Calculated properties

orthorhombic K4BaH6 [Cmcm] by r²SCAN → electron effective mass m* 0.68 m_e
orthorhombic CsBiZnTe3 [Cmcm] by r2SCAN+rVV10 → energy separation between the two highest valence bands 0.19 eV